DFT results

## Co₃CuInBi [P3m1]
r2SCAN results
remark: doubtful
conventional cell volume (6 atoms): 88.88 Å³

## Sr₂IrH₅ [I4mm]
N12-SX results
conventional cell volume: 222.0 Å³
number of formula units Z: 2

## K₅Cl₃Br₂ [C2/m]
PBE results
conventional cell volume: 682.5 Å³
number of formula units Z: 2

## Li5Mn4N6 [Cm]
r2SCAN results
conventional cell volume: 262.2 Å³
number of atoms in the cell: 30
volume per atom: 8.740 Å³

## FeCo₂Ni [P-3m1]
r2SCAN results
conventional cell volume: 133.7 Å³
number of atoms in the cell: 12

## Pt₃Cu₃Al₂ [R-3m]
PET-OMat-S (machine-learned potential) results
conventional cell volume (hexagonal axes, 24 atoms): 332.6 Å³

## Ba₂PmSbO₆ [Fm-3m]
r2SCAN results
conventional cell volume (Z = 4): 628.8 Å³

## Be2Al [P63/mmc]
r2SCAN results
conventional cell volume: 124.0 Å³
number of atoms in the cell: 12
volume per atom: 10.33 Å³